Simulation summary

Task: estimate the DFT (r2SCAN) result for orthorhombic ZnSnN2 (space group Pna21).
Answer: K_0 151 GPa

Task: estimate the r²SCAN + spin-orbit coupling result for RbRa2BiO5 (space group Immm).
Answer: r2SCAN band gap with spin-orbit coupling 1.77 eV

Task: estimate the DFT (r2SCAN) result for monoclinic Ca2Ge3O8 (space group C2/m, no. 12) (at 600 K).
Answer: lattice thermal conductivity κ_L in the a direction 3.6 W/m-K, lattice thermal conductivity along the b axis 3.4 W/m-K and LTC along the c-axis 5.0 W/m-K

Q: What does DFT (r2SCAN) give for Ba2YCu4O8 (Y124)?
A: The elastic modulus c11 is 285 GPa, the elastic modulus c12 is 78.6 GPa, the elastic modulus c13 is 112 GPa, the elastic modulus c22 is 154 GPa, the elastic modulus c23 is 56.3 GPa and the elastic modulus c33 is 196 GPa.